| crystal | space group | system | method | remark | absorption onset (α = 1 μm⁻¹) [eV] |
|---|---|---|---|---|---|
| DyZrNS2 | C2/m | gap: G0W0, wavelength: 589, thickness: 500 | r²SCAN with independent particles and G0W0's gap, where absorption reaches 1 per μm | 0.66 eV above the gap | 3.16 |
| Sn12PoS23 | R3 | gap: HSE06, wavelength: 589, thickness: 500 | r²SCAN with independent particles and HSE06's gap, where absorption reaches 1 per μm | by direct transitions alone, 0.15 eV above the indirect gap | 1.92 |